We ran r²SCAN with HSE06 band edges on largely disordered Ca3Nb on amorphous HfO2 with 7 O/nm² between them (remark: a learned potential made the glass; doubtful) and found that its Φ_Bp is 4.567 eV.
When crystalline Ti3NbN4 on amorphous HfO2 is calculated with r²SCAN with HSE06 band edges (remark: a learned potential made the glass; doubtful), the Φ_Bp is 4.352 eV.
When the interface between crystalline Ta3HfN4 and HfSiO4 is calculated with r²SCAN with HSE06 band edges (remark: a learned potential made the glass; doubtful), the Φ_Bp is 4.156 eV.
We ran r²SCAN with hybrid band edges on Ti0.9B0.1O1.42N0.35 on top of GaN (remark: a learned potential made the glass) and found that its valence-edge offset (barrier for holes) is 0.056 eV.
We ran r²SCAN+rVV10 with HSE06 band edges on monolayer BiOBr on a Nb(110) electrode (remark: this method failed a lab check: a barrier's change between two contacts, against spectra) and found that its Φ_Bp is 3.763 eV.
When the interface between Ta3Mg and SiO2 is calculated with r²SCAN with HSE06 band edges (remark: a learned potential made the glass; doubtful), the Φ_Bp is 5.665 eV.
We ran r²SCAN with HSE06 band edges on the interface between Sr3Hf and Al2O3 (remark: a learned potential made the glass; doubtful) and found that its Φ_Bp is 4.97 eV.
We ran r²SCAN with HSE06 band edges on the interface between Cd3Ca and Al2O3 (remark: a learned potential made the glass; doubtful) and found that its Φ_Bp is 4.841 eV.